{"formula": "clinoenstatite (MgSiO₃)", "case": "Si_Mg defect, site 4e at 0.24 0.01 0.46", "xc": "r²SCAN with HSE06 band edges", "remark": "further charges may be stable", "ZPL for capture of a valence-band hole (initial charge state +1) [eV]": 3.99, "lattice relaxation energy for hole capture by the +1 charge state [eV]": 2.16, "average vibrational quantum for hole capture by a center of charge +1 [meV]": 68, "lower bound on the Huang–Rhys factor S for hole capture in charge state +1": 31.9, "classical barrier for nonradiative hole capture in charge state +1 [eV]": 0.39, "PL band maximum ħω_max for radiative capture of a VBM hole in charge state +1 [eV]": 1.84}
{"formula": "orthorhombic MgSeO₄", "sg": "#63", "case": "C_O defect, site 8g at 0.25 0.47 0.25", "xc": "r²SCAN with HSE06 band edges", "zero-phonon line for electron capture in charge state +2 [eV]": 3.36, "classical barrier height E_b for radiationless electron capture at defect charge +2 [eV]": 0.13}
{"formula": "monoclinic TiSi₂O₆", "sg": "#15", "case": "V_Ti defect", "xc": "r²SCAN with HSE06 band edges", "remark": "further charges may be stable", "ZPL for capture of a valence-band hole (initial charge state -2) [eV]": 3.61, "classical barrier for nonradiative hole capture in charge state -2 [eV]": 0.17}
{"formula": "monoclinic WZnO₄", "sg": "#13", "case": "V_O defect, site 4g at 0.28 0.39 0.06", "xc": "r²SCAN with HSE06 band edges", "remark": "further charges may be stable", "ZPL for capture of a valence-band hole (initial charge state +1) [eV]": 3.17, "lattice relaxation energy for hole capture by the +1 charge state [eV]": 1.21, "average vibrational quantum for hole capture by a center of charge +1 [meV]": 54, "lower bound on the Huang–Rhys factor S for hole capture in charge state +1": 22.5, "classical barrier for nonradiative hole capture in charge state +1 [eV]": 0.79, "PL band maximum ħω_max for radiative capture of a VBM hole in charge state +1 [eV]": 1.96}
{"formula": "tetragonal GaAgSiS₄", "sg": "#82", "case": "N_S defect", "xc": "r²SCAN with HSE06 band edges", "remark": "further charges may be stable", "zero-phonon line for electron capture in charge state 0 [eV]": 2.61, "structural relaxation energy after a defect of charge 0 captures an electron [eV]": 0.41, "average phonon energy for electron capture in charge state 0 [meV]": 57, "S (Huang–Rhys, lower bound) for e⁻ capture at q = 0": 7.1, "classical barrier height E_b for radiationless electron capture at defect charge 0 [eV]": 2.99, "E_em (radiative e⁻ capture, initial charge 0) [eV]": 2.20}
{"formula": "ScTaO4", "sg": "Pnc2", "case": "Sc vacancy", "xc": "r²SCAN with HSE06 band edges", "remark": "further charges may be stable", "zero-phonon line for electron capture in charge state 0 [eV]": 3.52, "structural relaxation energy after a defect of charge 0 captures an electron [eV]": 1.35, "average phonon energy for electron capture in charge state 0 [meV]": 85, "S (Huang–Rhys, lower bound) for e⁻ capture at q = 0": 15.9, "classical barrier height E_b for radiationless electron capture at defect charge 0 [eV]": 0.87, "E_em (radiative e⁻ capture, initial charge 0) [eV]": 2.16}
{"formula": "orthorhombic AgNa₄F₅", "sg": "#71", "case": "O_F defect, site 2d at 0.5 0 0.5", "xc": "r²SCAN with HSE06 band edges", "remark": "further charges may be stable", "zero-phonon line for electron capture in charge state 0 [eV]": 1.35, "structural relaxation energy after a defect of charge 0 captures an electron [eV]": 1.08, "average phonon energy for electron capture in charge state 0 [meV]": 37, "S (Huang–Rhys, lower bound) for e⁻ capture at q = 0": 29.3, "classical barrier height E_b for radiationless electron capture at defect charge 0 [eV]": 0.02}
{"formula": "α-B₆O", "case": "C_O defect", "xc": "r²SCAN with HSE06 band edges", "remark": "further charges may be stable", "ZPL for capture of a valence-band hole (initial charge state -1) [eV]": 2.12, "lattice relaxation energy for hole capture by the -1 charge state [eV]": 0.16, "average vibrational quantum for hole capture by a center of charge -1 [meV]": 90, "lower bound on the Huang–Rhys factor S for hole capture in charge state -1": 1.8, "classical barrier for nonradiative hole capture in charge state -1 [eV]": 6.07, "PL band maximum ħω_max for radiative capture of a VBM hole in charge state -1 [eV]": 1.96}